First-principles data

Crystal & Space group & Theory & Second-order elastic constant C$_{44}$ [GPa] & Second-order elastic constant C$_{55}$ [GPa] & Second-order elastic constant C$_{66}$ [GPa] \\
\hline
ScFeZn & Imma, #74 & r2SCAN & 59.5 & 51.7 & 34.3 \\